DFT results

GGA-PBEsol predicts that Heusler AlNi2Zr has a lowest optical-branch frequency at the BZ center (negative for an imaginary mode) of 99.58 1/cm, a mean linear thermal expansivity at 300 K of 11.15 ppm/K, a Grüneisen constant γ at 300 K of 1.954, a Cp (300 K) of 96.96 J/(mol K) and an entropy S at T = 298.15 K of 131.60 J/(mol K).
r2SCAN, harmonic, at constant volume predicts that perovskite TiHoO3 (element: O) has a r²SCAN-calculated harmonic lattice heat capacity Cv at 298 K of 99.0 J/(mol K).
PET-OMAD-S (machine-learned potential) gives calcite-type InBO3 a lowest optical-branch frequency at the BZ center (negative for an imaginary mode) of 154.8 1/cm, a mean linear thermal expansivity at 300 K of 4.450 ppm/K, a Grüneisen constant γ at 300 K of 0.804, a Cp (300 K) of 81.45 J/(mol K) and an entropy S at T = 298.15 K of 79.80 J/(mol K).
r2SCAN, quasi-harmonic to first order, at constant pressure, with the electrons' part, if any gives CoScB2 (Pnma) a heat capacity at constant pressure at 300 K (r2SCAN) of 71.6 J/(mol K).
r2SCAN+rVV10, harmonic, at constant volume predicts that Ni3Th3Sb4 (I-43d) (element: Sb) has a r²SCAN-calculated harmonic lattice heat capacity Cv at 298 K of 241 J/(mol K).
PBEsol, harmonic gives TcW (Pm-3m) a top-to-bottom frequency ratio of the lowest-lying gap in the PBEsol phonon spectrum (1 when there is no gap) of 1, an E_ZPE from PBEsol phonons of 24.6 meV/atom and a vibrational entropy at 298 K (PBEsol) of 78.6 J/(mol K).
GGA-PBEsol predicts that PdTe2 (P-3m1) has a lowest optical-branch frequency at the BZ center (negative for an imaginary mode) of 81.05 1/cm, a mean linear thermal expansivity at 300 K of 12.49 ppm/K, a Grüneisen constant γ at 300 K of 1.485, a Cp (300 K) of 74.79 J/(mol K) and an entropy S at T = 298.15 K of 125.04 J/(mol K). As measured, it has a linear thermal expansion coefficient of 30 10⁻⁶/K (Cd(OH)2 (C6) type, along c, 293 to 557 K, high-temperature X-ray diffraction), a heat capacity of 76.6 J/(mol K) (merenskyite, 298.15 K) and a standard entropy of 30.25 cal/(mol K) (CdI2 type, 298.15 K, heat capacity calorimetry).
GGA-PBEsol predicts that galena (PbS) (Fm-3m) (initial space group Pmmn) has a mean linear thermal expansivity at 300 K of 19.19 ppm/K, a Cp (300 K) of 50.20 J/(mol K) and an entropy S at T = 298.15 K of 89.48 J/(mol K). Experiment gives PbS (Fm-3m) a linear thermal expansion coefficient of 20.14 10⁻⁶/K (galena, 313 K), a heat capacity of 50 J/(mol K) (galena) and a standard entropy of 91.3 J/(mol K) (cubic, 298 K).
GGA-PBEsol gives Ca2MgC3N6 (C2/m) an average ε∞ of 3.449, a mean linear thermal expansivity at 300 K of 10.13 ppm/K, a Grüneisen constant γ at 300 K of 1.081, a Cp (300 K) of 204.0 J/(mol K), an entropy S at T = 298.15 K of 199.8 J/(mol K) and a directionally averaged long-wavelength refractive index of 1.857.
a learned potential, quasi-harmonic to first order, at constant pressure, on a structure that the potential relaxed and DFT didn't predicts that Bi12Ru4La (Im-3) has a constant-pressure heat capacity at 300 K from a machine-learning potential of 420 J/(mol K).
GGA-PBEsol predicts that B1 RbH (remark: doubtful) has a mean linear thermal expansivity at 300 K of 37.47 ppm/K, a Grüneisen constant γ at 300 K of 1.128, a Cp (300 K) of 40.60 J/(mol K) and an entropy S at T = 298.15 K of 62.96 J/(mol K).
PET-OMat, harmonic (on a structure that the potential relaxed and DFT didn't) predicts that CrScF6 (Imma) has an upper edge divided by lower edge of the lowest-frequency gap in the phonon spectrum computed with a machine-learning force field (1 without a gap) of 1, a zero-point vibrational energy (ZPVE) from a machine-learning interatomic potential of 54.7 meV/atom, a vibrational contribution to the entropy at T = 298 K (ML potential) of 184.8 J/(mol K) and a lattice specific heat Cv at 298 K (harmonic phonons, ML potential) of 164.8 J/(mol K).
a learned potential, harmonic, at constant volume, on a structure that the potential relaxed and DFT didn't predicts that ZnOH2I2 (P21) has a lattice specific heat Cv at 298 K (harmonic phonons, ML potential) of 114.0 J/(mol K).
PET-MAD, by thermodynamic integration predicts that PtScSi (Pnma) has a melting point predicted by a universal machine-learning interatomic potential of 2045 K, a ΔH_fus (uMLIP) of 113.1 kJ/mol and a volume change on melting (universal potential) of 8.9 %.
PET-MAD, harmonic (on a structure that the potential relaxed and DFT didn't) predicts that Cd7Te6I2 (P-4m2) has an upper edge divided by lower edge of the lowest-frequency gap in the phonon spectrum computed with a machine-learning force field (1 without a gap) of 1, a zero-point vibrational energy (ZPVE) from a machine-learning interatomic potential of 17.2 meV/atom, a vibrational contribution to the entropy at T = 298 K (ML potential) of 754 J/(mol K) and a lattice specific heat Cv at 298 K (harmonic phonons, ML potential) of 366 J/(mol K).
GGA-PBEsol predicts that AlAs has a mean linear thermal expansivity at 300 K of 3.898 ppm/K, a Grüneisen constant γ at 300 K of 0.529, a Cp (300 K) of 44.24 J/(mol K) and an entropy S at T = 298.15 K of 55.34 J/(mol K). When it is measured, the linear thermal expansion coefficient is 5.2 10⁻⁶/K (300 K), the Grüneisen parameter is 0.66 (high-temperature value, thermal expansion), the heat capacity is 46.8 J/(mol K) (300 K, listed as cv) and the standard entropy is 60.2 J/(mol K) (cubic, 298 K).